| Formula | Symmetry | Method | Magnetic moment per atom [μB per atom] |
|---|---|---|---|
| tetragonal SrPd₂As₂ | #139 | DFT (PBEsol) | 0.00 |
| trigonal ZrSnSi₂Se₆ | #149 | r2SCAN+rVV10 | 0.00 |
| hexagonal Nb₂Mo₂AlC₃ | #194 | DFT-LDA | 0.00 |
| Ca3Rh4Ge13 | Pm-3n | DFT (r2SCAN) | 0.00 |